DFT results

At the r²SCAN level, Ti<sub>2</sub>ZnGa in P4/mmm, no. 123 shows a shear modulus of 70.0 GPa, an elastic modulus (E) of 175 GPa, a lateral contraction ratio ν of 0.25, a mass per unit volume of 6.17 g/cm3, a bulk modulus −V(∂P/∂V) of 117 GPa and a universal elastic anisotropy index of 1.0.